Simulation summary

At the DFT-r2SCAN level, tetragonal CsIrO₄ (space group I4₁/a, no. 88) shows a Vzz at the Cs nucleus of -1.85 ×10²¹ V/m², a ηQ(Cs) of 0.02, a Cs quadrupolar coupling constant CQ (absolute value) of 0.153 MHz, a highest ν_NQR(Cs) of 0.033 MHz, a Vzz at the O nucleus of 11.6 ×10²¹ V/m² and a ηQ(O) of 0.02.
According to DFT-r2SCAN, orthorhombic TmPtGa (space group Pnma, no. 62) has a G of 36.4 GPa, a tensile modulus of 100 GPa, a Poisson's ratio ν of 0.37, a density ρ of 12.8 g/cm³, a K of 128 GPa and a universal anisotropy index A^U of 1.1.
At the r2SCAN+rVV10 level, monoclinic Tl₃Pm₂TbTe₆ (space group C2/m, no. 12) shows a CBM effective mass of 0.58 m_0.
According to DFT-r2SCAN, orthorhombic Tl₂PdCl₃Br (space group Amm2, no. 38) (-0.8% uniaxial strain along [001]) has a lowest Γ-point phonon frequency excluding acoustic modes (imaginary reported as negative) of 32.69 1/cm, a mean electronic dielectric constant ε∞ of 3.815 and a directionally averaged long-wavelength refractive index of 1.953.
According to DFT-HSE06, rhombohedral In₃GaS₆ (space group R3, no. 146) has an atomic volume of 21.1 Å3/atom.
According to DD-RSH-CAM, Gd substituting for Pd in trigonal Pd₃P₂S₈ (space group P3̄m1, no. 164) (remark: further charges may be stable; 4f levels left out) has a (+/0) defect level above the top of the valence band of 2.51 eV and a (+/0) defect level below the bottom of the conduction band of 0.75 eV.
At the r2SCAN+rVV10 level, InSiS3 (space group C2/m) shows a ratio of bulk modulus to shear modulus of 1.81, a longitudinal speed of sound of 4.02 km s⁻¹, a shear sound velocity of 2.27 km s⁻¹, a mean sound speed of 2.52 km s⁻¹, a Debye temperature of 269 K and a minimal lattice thermal conductivity (k_min) of 0.61 W m⁻¹ K⁻¹.
At the r2SCAN+rVV10 level, monoclinic Rb₂Cu₂ThTe₄ (space group C2/m, no. 12) shows a Cu quadrupolar coupling constant CQ (absolute value) of 8.76 MHz, a highest ν_NQR(Cu) of 4.63 MHz, a Vzz at the Th nucleus of -6.38 ×10²¹ V/m², a ηQ(Th) of 0.91, a Th quadrupolar coupling constant CQ (absolute value) of 480 MHz and a highest ν_NQR(Th) of 129 MHz.
At the DFT-HSE06 level, Na on Ba's site in orthorhombic BaF2 (space group Pnma) (remark: further charges may be stable) shows a (0/−) defect level above the top of the valence band of 1.16 eV and a (0/−) defect level below the bottom of the conduction band of 7.96 eV.
According to DFT-r2SCAN, tetragonal Cu₂ZnHfS₄ (space group I4̄2m, no. 121) (at 300 K) has a median mean free path of heat-carrying phonons of 52 nm, a v_median of heat-carrying phonons of 1.9 km s⁻¹ and a median relaxation time of heat-carrying phonons of 27 ps.
According to DFT-r2SCAN, orthorhombic Ti₃Si₄ (space group Cmcm, no. 63) has a 450 nm reflectance of 48 %, a 550 nm reflectance of 51 %, a 633 nm reflectance of 54 % and a 650 nm reflectance of 54 %.
According to DFT-HSE06, monoclinic Mg₄ZnO₅(312̄) surface (space group C2/m, no. 12) (terminated by Mg₄ZnO₅ over Mg₄ZnO₅, from the bulk band edges) has a surface electron affinity χ of 0.56 eV.
According to DFT-HSE06, Ge on As's site in K3Ag3As2 (space group R-3m) has a (+/0) defect level above the top of the valence band of 0.13 eV, a (+/0) defect level below the bottom of the conduction band of 1.51 eV, a (0/−) defect level above the top of the valence band of 0.78 eV and a (0/−) defect level below the bottom of the conduction band of 0.86 eV.
At the DFT-HSE06 level, stannite Cu₂CdSnS₄(110) surface (space group I4̄2m, no. 121) (terminated by CdSnS₂ over Cu₂S₂, from the bulk band edges) shows a surface electron affinity χ of 4.46 eV.
At the DFT-r2SCAN level, orthorhombic Mg₃ZnO₄ (space group Pmmm, no. 47) shows a maximum first-shell bond length around magnesium of 2.110 Å.
According to DFT-r2SCAN, a dilute As dopant in orthorhombic Ti₂Ge₃Si (space group Pmma, no. 51) (remark: it replaces Si; with a chemical potential of -0.27 eV for the replaced atom) has an enthalpy of dissolution of the solute from its elemental form of 0.04 eV.